First-principles data

- HfGeO4 (space group I41/a): SevenNet-l3i5 (machine-learned potential) conventional cell volume (Z = 4) 253.7 Å³, volume per atom 10.57 Å³
- Zn2Rh3Ba (space group No. 191): DFT-HSE06 conventional cell volume (6 atoms) 108.8 Å³
- Mo5W3N8 (space group No. 8): PET-MAD-S 1.6 (machine-learned potential) unit cell volume 323.4 Å³, number of formula units Z 2
- AsP (space group P-3m1): rVV10 unit-cell volume 95.49 Å³, number of formula units Z 2, volume per atom 23.87 Å³